DFT results

K2NiF4-type cesium tetrachlorocadmate / HSEsol / cell volume V 457.8 Å³ / number of formula units Z 2
EuZn2Sb2 (P-3m1, No. 164) / r2SCAN+rVV10 / cell volume V 129.4 Å³ / number of atoms in the cell 5
RbNb6S8 (P-3) / DFT-r2SCAN / cell volume V 279.4 Å³ / number of atoms in the cell 15 / volume per atom 18.63 Å³
BiInTeSe2 (P6_3mc, No. 186) / HSE06+D3 / cell volume V (Z = 2) 272.8 Å³ / volume per atom 27.28 Å³
CsAsTe2 (P21/c) / r2SCAN+rVV10 / cell volume V (Z = 4) 614.2 Å³
Cs2P4Se11 (C2) / r2SCAN+rVV10 / cell volume V (Z = 2) 1022 Å³
Zr2Ti2Se5S3 (Cm, No. 8) / r2SCAN+D3(BJ) / cell volume V 545.7 Å³ / number of formula units Z 2 / volume per atom 22.74 Å³
YCoRuP2 (F222, No. 22) / DFT-r2SCAN / cell volume V (Z = 4) 290.3 Å³ / volume per atom 14.51 Å³
Mg2TeSe (R3m, No. 160) / r2SCAN+rVV10 / cell volume V (hexagonal axes) 354.7 Å³ / number of formula units Z 3
zinc-blende SiGe / DFT-PBEsol / cell volume V 169.9 Å³ / number of formula units Z 4
rutile titanium dioxide (P4_2/mnm, No. 136) / DFT-PBE / cell volume V 63.84 Å³ / number of formula units Z 2 / volume per atom 10.64 Å³
W2IrNi (P4/mmm, No. 123) / revTPSS / cell volume V 55.10 Å³ / number of formula units Z 1